Researchers measured NaSr3Be3B3O9F4 (R3m, hexagonal axes, 69 atoms per cell, single crystal) and found that its unit cell volume is 785.3 Å³.